r2SCAN+rVV10 gives the (110) BiMgO$_{6}$Sb surface in P$\bar{4}$2$_{1}$m, tetragonal a surface χ (semilocal DFT) of 7.29 eV and a surface IE (semilocal DFT) of 7.92 eV.